Compound  Space group  Case  Method  Remark  Result  experiment
CdAl4Sb4S  I-4  temperature: 600, bands: hse06, carriers: holes, doping: 19  AMSET without the carriers' screening of phonons (r²SCAN's bands fitted to HSE06's, with spin-orbit coupling)  -  AMSET hole drift mobility at T = 600 K 25 cm2/V·s; AMSET-calculated p-type mobility at 600 K along the axis with the second-highest mobility 27 cm2/V·s; relative contribution of polar optical phonons to hole scattering in the pure crystal at 600 K 88 %; polar optical phonon scattering rate of holes in the pure crystal at 600 K 60.3 per ps; hole drift mobility μ computed using AMSET at a carrier density of 10¹⁹ cm⁻³ and 600 K 17 cm2/V·s; AMSET-predicted p-type electrical conductivity at a carrier density of 10¹⁹ cm⁻³ and T = 600 K 28 S/cm  -
BaAg2SnSeS3  P1, No. 1  substitutional fluorine on the sulfur site (F_S), 1a site at x = 0.56, y = 0.65, z = 0.48, growth conditions giving the lowest defect formation energy  r²SCAN+rVV10 with HSE06 band edges  -  formation energy (charge +1, Fermi level at VBM) 1.62 eV; formation energy (charge -1, Fermi level at VBM) 2.12 eV  -
CdS  R3m  -  r²SCAN+rVV10  -  ab-plane hole mass 1.0 m_0; mh* along c 1.3 m_0  CdS (wurtzite, P63mc): hole mass 0.68 m_e (in the basal plane, A valence band), hole mass 0.81 m_e (along c, B valence band)
LuScVFe3  P2_13, No. 198  (210) surface plane  r2SCAN  -  γ_surf 2.04 J/m2  -
Ti6BSe2  P-62m, No. 189  -  r2SCAN  metallic, and in good metals electrons carry most of the heat  bulk modulus divided by modulus of rigidity 1.76; longitudinal acoustic velocity 6.83 km s⁻¹; speed of sound (transverse waves) 3.88 km s⁻¹; average sound speed v_avg 4.32 km s⁻¹; Debye characteristic temperature 525 K; minimum lattice thermal conductivity 1.4 W/mK  -
Na3Sc2V3O12  Ia-3d, No. 230  -  r²SCAN shifted to the HSE06 gap  -  photon energy hν at the 10 per micron onset of direct absorption 5.07 eV; direct optical absorption coefficient α at λ = 589 nm 0.00 per μm; theoretical maximum power conversion efficiency of a 0.5 μm thick solar cell from direct absorption 0.0 %  -
hexagonal cesium vanadium trichloride  P6_3/mmc, No. 194  -  r2SCAN  not the ground state  net magnetization 0.60 μB per atom  -
CuMg2WO6  P1  -  r²SCAN+U  -  V/N 11.0 Å³ per atom  -
Fm-3m NiSi2(110)/Pnma Ir2Si(010) interface  -  -  r²SCAN+rVV10  -  work of separation per unit area 3.72 J/m2; shortest interfacial contact distance 2.34 angstrom; contact potential difference -0.52 eV  -
Fe3Pt2  P4/mmm, No. 123  -  r2SCAN  -  real part ε1 of the complex permittivity for 633 nm light 1.7; imaginary relative permittivity (2nk) at 633 nm 28  -
LaIrP  I4_1md, No. 109  -  PBEsol + spin-orbit coupling  -  room-temperature resistivity 130.0 uOhm cm  -
MnSn3  P-1, No. 2  -  r2SCAN  -  crystal density 7.05 g cm⁻³; ΔE vs. competing phases 127 meV per atom; E_coh 3.15 eV/atom; D(EF) 0.48 per eV per atom  -